| compound | symmetry | system | theory | result |
|---|---|---|---|---|
| MnIr6Al5 | Cmmm | - | r2SCAN | magnetisation μ0M 0.33 T; spin polarization ratio at the Fermi level 37 % |
| Cs2LiCrF6 | P-3m1 | - | r2SCAN | net magnetization 0.30 μB/atom |
| Sr2MnHfS5 | Cmc2_1 | calculated at 300 K | r2SCAN | cubic force at classical thermal amplitudes (% of harmonic) 19; % of heat-carrying phonon scattering from 4ph processes 11; percentage contribution of tunneling to thermal conductivity 13 |
| FeGa3 | P42/mnm | - | r2SCAN | temperature coefficient of the band gap at 300 K -0.34 meV/K; ΔEg(ZPR) -67 meV; vibrational correction to the energy gap at 300 K including zero-point motion -134 meV; change in band gap from 0 to 300 K -67 meV; mean ε∞ 22.20 |
| SrAu6Bi2 | Immm | - | r2SCAN | density of states at the Fermi level 0.37 per eV per atom |
| VAsO2Cl | P2_1/m | - | r2SCAN+U | hole effective mass along the b axis 4.4 m_e; hole mass mh at 7 degrees from [101] 21 m_e |
| CuAu3 | I4/mmm | - | r2SCAN | main component Vzz of the EFG tensor at Cu -0.09 ×10²¹ V/m²; asymmetry parameter of the electric field gradient at Cu 0.00; modulus of the copper nuclear quadrupole coupling e²Qq/h 0.476 MHz; highest ν_NQR(Cu) 0.238 MHz |
| LaAl3O6 | C2/c | - | r2SCAN | average Bader volume of La 18.2 Å³; average Bader volume of Al 3.7 Å³; average Bader volume of O 16.9 Å³ |